When CsKMoO₄ in P2₁/m is calculated with r2SCAN, the electron mass (at 20° from c) is 3.1 m_e, the electron mass (along b) is 3.9 m_e and the electron mass (at 20° from the normal to the bc plane) is 5.6 m_e.

We ran Boltzmann equation in the hybrid HSE06+D3 on alpha-VO(SO4) in P4/n (remark: without scattering by spins) and found that its ratio of the best direction's lattice thermal conductivity to the worst's at 300 K by the Boltzmann equation in HSE06 is 3.52, its lattice thermal conductivity in its worst direction at 300 K by the Boltzmann equation in HSE06 is 4.29 W/(m K), its mean lattice thermal conductivity at 300 K by the Boltzmann equation in HSE06 is 11.50 W/(m K) and its mean lattice thermal conductivity in HSE06 at 300 K in grains of 50 nm is 7.4 W/(m K).

When Br₂Cl₄Cs₂Nb in I4/mmm is calculated with r2SCAN+rVV10, the energy above hull is 0.0 meV/atom, the cohesive energy is 3.74 eV/atom and the density is 3.89 g/cm³.

When Br₅LiNa₄ in R3̄m is calculated with r2SCAN+rVV10, the electrons per atom (filled shells, Br 4p) is 5.7 and the band centre from the valence band top (filled shells, Br 4p) is -0.98 eV.

We ran r2SCAN+U on o-FeLuO₃ and found that its rms displacement at 298 K (Lu, a) is 0.060 Å, its rms displacement at 298 K (Lu, b) is 0.076 Å, its rms displacement at 298 K (Lu, c) is 0.068 Å, its rms displacement at 298 K (Fe, a) is 0.063 Å, its rms displacement at 298 K (Fe, b) is 0.063 Å and its rms displacement at 298 K (Fe, c) is 0.063 Å.

We ran r2SCAN+rVV10 on the (100) surface of Cl₅K in P1̄ and found that its surface energy is 0.13 J/m².

We ran r2SCAN on PdSb in P2₁/m and found that its interband ε2 (0.5 eV) is 60, its interband ε2 (0.75 eV) is 56, its interband ε2 (1 eV) is 43, its interband ε2 (1.25 eV) is 31, its interband ε2 (1.5 eV) is 28 and its interband ε2 (2 eV) is 19.

We ran PET-OMat-S (machine-learned potential) on a neutral vacancy on the strontium sublattice in Cu₄Ge₃SnSr₂ in P4̄m2 (30-atom cell, chemical potentials of the pure elements) and found that its formation energy is 3.29 eV.

When Ba₂O₆WZn in Fm3̄m (absolute temperature 600 K) is calculated with r2SCAN, the median free path (heat carriers) is 4.5 nm, the median speed (heat carriers) is 2.6 km/s and the median lifetime (heat carriers) is 2.1 ps.

We ran r2SCAN+rVV10 on BaBi2US6 in R-3 and found that its magnetisation is 0.074 T.

When Pb3MgBr8 in R-3m is calculated with r2SCAN+rVV10, the field gradient Vzz (Pb) is 8.69 ×10²¹ V/m², the field gradient's asymmetry (Pb) is 0.03, the field gradient Vzz (Mg) is 0.103 ×10²¹ V/m², the field gradient's asymmetry (Mg) is 0.00, the quadrupole coupling size (Mg) is 0.496 MHz and the highest NQR line (Mg) is 0.149 MHz.

When Cl₆CrIn₂Zn in Cm is calculated with r2SCAN+U+rVV10, the energy above hull is 38 meV/atom and the density is 3.55 g/cm³.

When Tm6Fe2Cd in Immm is calculated with r2SCAN (remark: 4f moments left out), the largest atomic moment is 2.33 μB, the magnetisation is 0.12 T, the size of the spin polarisation at Fermi level is 14 % and the lead of parallel spins over the best other order is 11 meV per magnetic atom.

We ran HSE06 on BNi₂ in I4/mcm (+1% equibiaxial strain in (001)) and found that its lowest optical phonon at the zone centre (negative if imaginary) is 133.8 cm⁻¹.

We ran HSE06 on Ag substituting for Ga in rhombohedral LaGaO3 in R-3c (1 in 8) and found that its theoretical widest gap near the Fermi level is 2.742 eV, its theoretical gap between filled and empty levels is 1.963 eV, its net spin moment of the cell is 2 μB and its largest spin moment on one atom is 0.845 μB. In the lab, undoped LaGaO3 (orthorhombic perovskite, Pnma) shows a band gap of 4.4 eV.

We ran r2SCAN on Ge₂Na₂O₇Pb₂ in P3̄ and found that its nearest neighbours (Ge–O) is 1.75 Å, its nearest neighbours (Pb–O) is 2.23 Å and its nearest neighbours (Na–O) is 2.40 Å.